Task: estimate the r2SCAN+rVV10 result for Ta13W6Pb (Cmcm).
Answer: cell volume (80 atoms) 1420 Å³

Q: What does PBE+D3(BJ) give for Al1 B5 N6 (P-6m2)?
A: The cell volume (Z = 1) is 122.6 Å³.

Q: What does r2SCAN give for Ga1 Pt4 Sn1 (P4/mmm)?
A: The volume of the conventional unit cell (6 atoms) is 107.6 Å³ and the volume per atom is 17.93 Å³.

Q: What does r2SCAN give for Cd1 Cu2 Zr2 (P4/mbm)?
A: The cell volume is 178.5 Å³, the number of atoms in the cell is 10 and the volume per atom is 17.85 Å³.

Task: estimate the MACE-MPA-0 (machine-learned potential) result for C1 Fe2 Ti1 (Fm-3m).
Answer: volume of the conventional unit cell (Z = 4) 150.9 Å³

Q: What does rev-vdW-DF2 give for Cl4 K2 Na1 Rb1 (P2/m)?
A: The volume of the conventional unit cell is 244.2 Å³ and the number of formula units Z is 1.

Task: estimate the PBEsol result for Co2 Cu2 Nb1 Ti1 (P-3m1).
Answer: conventional cell volume 75.29 Å³, number of atoms in the cell 6 and volume per atom 12.55 Å³

Task: estimate the r2SCAN result for Sb2 Sc3 Te1 (C2/m).
Answer: unit cell volume 305.5 Å³, number of atoms in the cell 12 and volume per atom 25.46 Å³

Task: estimate the r2SCAN result for Fe1 H1 V1 (Pmma).
Answer: volume of the unit cell 53.76 Å³ and number of formula units Z 2

Q: What does HSE06 give for Ga1 La4 Mg2 N2 Tl1 (I4/mmm)?
A: The unit cell volume (20 atoms) is 466.2 Å³ and the volume per atom is 23.31 Å³.

Task: estimate the LDA result for Cd3 Mg3 Se4 Te2 (P3m1).
Answer: cell volume V 337.2 Å³, number of formula units Z 1 and volume per atom 28.10 Å³

Task: estimate the HSE06 result for In3 N1 Sb2 (I-4m2).
Answer: unit cell volume (Z = 2) 325.4 Å³

Task: estimate the r2SCAN+U result for Co2 Ge1 O5 (R32).
Answer: volume of the unit cell (hexagonal axes, 48 atoms) 526.1 Å³

Q: What does MACE-MPA-0+D3(BJ) (machine-learned potential) give for Cl4 Hf1 (P2/c)?
A: The unit cell volume (Z = 2) is 277.9 Å³.

Task: estimate the r2SCAN+D3 result for orthorhombic SiS2.
Answer: cell volume V (12 atoms) 291.2 Å³

Task: estimate the r2SCAN result for Al3 Ta2 Ti3 (Immm).
Answer: unit-cell volume 266.4 Å³ and number of formula units Z 2

Task: estimate the SCAN+rVV10 result for Mn1 O6 S1 Sr1 (P312).
Answer: unit cell volume (Z = 1) 104.1 Å³

Q: What does r2SCAN give for Sc4 Zr1 (I4/m)?
A: The conventional cell volume is 244.0 Å³, the number of atoms in the cell is 10 and the volume per atom is 24.40 Å³.

Task: estimate the HSEsol result for Ag1 Al1 P4 Si2 (I-4).
Answer: cell volume 307.2 Å³, number of formula units Z 2 and volume per atom 19.20 Å³

Task: estimate the HSEsol result for anglesite (PbSO4).
Answer: unit cell volume (Z = 4) 313.9 Å³

Task: estimate the r2SCAN result for NbPt2Cu (P4/mmm).
Answer: cell volume (Z = 1) 59.98 Å³ and volume per atom 15.00 Å³

Task: estimate the LAK result for Sb1 Se1 (Fm-3m).
Answer: volume of the conventional unit cell (8 atoms) 226.5 Å³

Task: estimate the r2SCAN result for Al3 Fe4 Ga1 (Pmmm).
Answer: cell volume 102.2 Å³, number of atoms in the cell 8 and volume per atom 12.78 Å³

Q: What does r2SCAN+rVV10 give for C1 N1 Na1 (Imm2)?
A: The unit cell volume (6 atoms) is 93.00 Å³.